We ran DFT-r2SCAN on TiMoCu in P4/nmm (-0.75% biaxial strain in the (100) plane) and found that its dimensionless electron–phonon coupling λ_el-ph is 0.261 and its electronic MFP λ_e (T = 300 K) is 10.07 nm.